Calculated properties

[r²SCAN+rVV10] KAuI3 (space group No. 12): unit-cell volume = 771.6 Å³, number of formula units Z = 4
[DFT (PBEsol)] PtCo3V2Si2 (space group No. 6): unit cell volume = 95.83 Å³, number of atoms in the cell = 8
[r2SCAN meta-GGA] GdAuO3 (space group No. 57): volume of the unit cell (Z = 4) = 275.4 Å³, volume per atom = 13.77 Å³
[CHGNet 0.3.0 (machine-learned potential)] TaPd (space group No. 129): unit-cell volume = 67.08 Å³, number of atoms in the cell = 4
[r2SCAN meta-GGA] Ta2InC (space group No. 194): volume of the conventional unit cell = 256.2 Å³, number of formula units Z = 4
[PBE+rVV10L] NbWMo2Ge8 (space group No. 47): unit cell volume (Z = 1) = 187.7 Å³
[r²SCAN+D3(BJ)] Ga4TeSe3 (space group No. 8): volume of the conventional unit cell = 833.2 Å³, number of formula units Z = 4
[r2SCAN meta-GGA] Nb5C4N (space group No. 160): volume of the conventional unit cell (hexagonal axes) = 333.9 Å³, number of atoms in the cell = 30, volume per atom = 11.13 Å³
[r2SCAN meta-GGA] Ni2VGa (space group No. 139): cell volume V (8 atoms) = 95.44 Å³
[r2SCAN meta-GGA] ordered Mg0.2Hg0.2Zn0.6Se (space group No. 44): unit cell volume = 493.8 Å³, number of atoms in the cell = 20, volume per atom = 24.69 Å³
[MACE-MPA-0 (machine-learned potential)] Sn2GeSiO8 (space group P2/m): cell volume V (12 atoms) = 128.0 Å³, volume per atom = 10.67 Å³
[r2SCAN meta-GGA] Sc4PdHg (space group P4/mmm): conventional cell volume = 129.6 Å³, number of atoms in the cell = 6